Computed values

compound & symmetry & case & method & result \\
\hline
trigonal Nb₂Ru & #164 & at p = 8 GPa & PET-OMAD-S (machine-learned potential) & frequency of the lowest Γ-point optical mode (negative values denote imaginary frequencies) 163.5 cm-1 \\
trigonal AlPPb & #156 & - & PET-MAD-S 1.6 (machine-learned potential) & frequency of the lowest Γ-point optical mode (negative values denote imaginary frequencies) 31.91 cm-1 \\
rhombohedral ordered Cd₀.₂₅Hg₀.₅Zn₀.₂₅S & #160 & - & DFT-PBEsol & frequency of the lowest Γ-point optical mode (negative values denote imaginary frequencies) 22.22 cm-1 \\
monoclinic F₂SeTeY₂ & #12 & biaxial ε∥ = +0.5%, (010) plane & DFT (r2SCAN) & frequency of the lowest Γ-point optical mode (negative values denote imaginary frequencies) 35.49 cm-1 \\
tetragonal Nb₄W & #87 & biaxial ε∥ = +1.5%, (001) plane & MACE-MPA-0 (machine-learned potential) & frequency of the lowest Γ-point optical mode (negative values denote imaginary frequencies) 128.3 cm-1 \\
rhombohedral Mg₃O₈Ta₂ & #166 & - & DFT-PBEsol & frequency of the lowest Γ-point optical mode (negative values denote imaginary frequencies) 103.3 cm-1; average ε∞ 3.495; mean long-wavelength refractive index 1.869; linear birefringence (e-ray index minus o-ray index) 0.033 \\
Ag5Cu3 & P4/mmm & +0.75% uniaxial strain along [110] & DFT-PBEsol & frequency of the lowest Γ-point optical mode (negative values denote imaginary frequencies) 52.81 cm-1 \\
trigonal ordered Ga₀.₈₇₅Al₀.₁₂₅Te & #156 & - & r²SCAN+D3(BJ) & frequency of the lowest Γ-point optical mode (negative values denote imaginary frequencies) 11.39 cm-1 \\
cubic CuMgTiZn & #216 & - & hybrid DFT (HSE06) & frequency of the lowest Γ-point optical mode (negative values denote imaginary frequencies) 127.7 cm-1 \\
tetragonal Fe₅Ni₂PdPt₂ & #123 & - & MACE-MPA-0 (machine-learned potential) & frequency of the lowest Γ-point optical mode (negative values denote imaginary frequencies) 53.54 cm-1 \\
tetragonal CoPt & #129 & - & MACE-MPA-0 (machine-learned potential) & frequency of the lowest Γ-point optical mode (negative values denote imaginary frequencies) 76.65 cm-1 \\
Pb2CdS3 & Immm & +4.5% biaxial strain in the (001) plane & optB88-vdW & frequency of the lowest Γ-point optical mode (negative values denote imaginary frequencies) -86.62 cm-1 \\